CsNbO$_{3}$ (P2$_{1}$/c) by DFT (r2SCAN) => highest phonon frequency 876 cm-1, mean phonon frequency 312 cm-1, Debye temperature of the mean phonon frequency 599 K, widest phonon gap 40 cm-1, zero point energy 58.0 meV/atom, isochoric specific heat at 298 K 0.363 J/(g K)
glassy Ta$_{0.73}$Al$_{0.27}$O$_{2.23}$ by r2SCAN+rVV10 (remark: a learned potential made the glass) => electronic dielectric constant 3.85, static dielectric constant 14.7